crystal	space group	method	magnetic moment per formula unit [μB]
YMgB8	Cmmm, orthorhombic	DFT-r2SCAN	0.00
C49 titanium disilicide	-	DFT-r2SCAN	0.00
Li2AlF5	Immm	DFT-PBEsol	0.00
AcSbTe	P4/nmm, tetragonal	rev-vdW-DF2	0.00